Task: estimate the r2SCAN+rVV10 result for AgCdAlTe3 in Cm (remark: without LO-TO splitting).
Answer: highest Γ-point phonon frequency 332 cm⁻¹

Q: What does DFT (r2SCAN) give for MnSnSb in Fmmm?
A: The imaginary part of the interband dielectric function at 0.5 eV is 79, the imaginary part of the interband dielectric function at 0.75 eV is 69, the imaginary part of the interband dielectric function at 1 eV is 69, the imaginary part of the interband dielectric function at 1.25 eV is 55, the imaginary part of the interband dielectric function at 1.5 eV is 49 and the imaginary part of the interband dielectric function at 2 eV is 30.

Task: estimate the r2SCAN+D3(BJ) result for Se in No. 12 (at 4 gigapascals) (remark: without LO-TO splitting).
Answer: highest Γ-point phonon frequency 384 cm⁻¹
In the lab, Se (trigonal, P3121) at ambient pressure shows a highest zone-centre phonon of 237 cm⁻¹ (A1 Raman).

Q: What does N12-SX give for SrMoF6 in No. 149 (+0.8% biaxial strain parallel to (11-20))?
A: The largest local magnetic moment (spin contribution) is 1.719 Bohr magnetons.

Task: estimate the hybrid DFT (HSE06) result for substitutional sulfur complexed with substitutional boron in cubic diamond (C) (remark: shallow levels aren't counted).
Answer: max. stable charge state 1 e and lowest charge at which the defect is stable -1 e

Task: estimate the DFT (r2SCAN) result for Ag3Ga2AlSe6 in I-4.
Answer: r2SCAN band gap before spin-orbit correction 1.13 eV

Task: estimate the DFT (r2SCAN) result for Ti2MnNiPd2Al2 in No. 115.
Answer: elastic stiffness C11 297 GPa, elastic stiffness C12 97.9 GPa, elastic stiffness C13 148 GPa, elastic stiffness C33 247 GPa, elastic stiffness C44 102 GPa and elastic stiffness C66 60.0 GPa

Task: estimate the DFT (r2SCAN) result for Mo3Bi in Pm-3n (remark: doubtful).
Answer: electronic density of states near the Fermi level (within about 0.2 eV) 0.748 states/eV per atom

Q: What does DFT (r2SCAN) give for SrMg4AgZn2 in No. 166?
A: The average Bader volume of Sr is 23.9 Å³, the average Bader volume of Mg is 11.2 Å³, the average Bader volume of Ag is 36.6 Å³ and the average Bader volume of Zn is 39.4 Å³.

Q: What does r2SCAN+DMFT at 600 K with a fixed double counting give for Fe6CoGe in No. 166 (double counting: fixed, bands: r2scan, kelvin: 600)?
A: The minimum of the magnetic-ion character at the VBM and at the CBM (DMFT, 0 if gapless or if the gap is set by a wide band) is 0.00 % and the site-averaged persistent magnetic moment μ_Fe in DMFT is 1.67 Bohr magnetons.

Q: What does hybrid DFT (HSE06) give for the (100) facet of Sc2GeTe4 in No. 12 (a half-occupied layer of Ge termination above Te, from the bulk band edges)?
A: The surface electron affinity (EA) is 4.1 eV.

Q: What does r2SCAN+U give for NbVO4 in No. 15?
A: The elastic stiffness C11 is 350 GPa, the elastic stiffness C12 is 75.7 GPa, the elastic stiffness C13 is 253 GPa, the elastic stiffness C22 is 206 GPa, the elastic stiffness C23 is 126 GPa and the elastic stiffness C33 is 366 GPa.